Calculated properties

TlCrS2 [R-3m]; r2SCANh; net magnetic moment: 3.0 μB/formula unit